## CrFe2CoP2 (chromium iron cobalt phosphide) in Pmc21
r2SCAN meta-GGA results
elastic tensor component C44: 108 GPa
elastic tensor component C55: 107 GPa
elastic tensor component C66: 87.4 GPa

## KLi3Np2S6 (potassium lithium neptunium sulfide) in C2/m
r2SCAN meta-GGA results
average volume per atom: 23.8 Å³ per atom

## FePd3Cu in Cmcm
EAM (force field) results
G_Hill: 48.75 GPa
VRH Young's modulus: 133.4 GPa
Voigt-Reuss-Hill Poisson ratio ν_VRH: 0.368
longitudinal sound speed in the polycrystalline material: 4.687 km/s
transverse acoustic velocity v_T in polycrystalline form: 2.139 km/s
elastic Debye temperature θ_D: 300.2 K

## Y3Pd2AgIn3 intermetallic in P-62m
r2SCAN meta-GGA results
rms Fermi velocity √⟨v_F²⟩: 0.45 ×10⁶ m/s
ω_log: 11 meV
α²F(ω)/ω-weighted RMS phonon energy: 13 meV
λ⟨ω²⟩: 68 meV²
phonon energy at which the cumulative electron-phonon coupling λ(ω) reaches half its total: 12 meV
ħω_max: 23 meV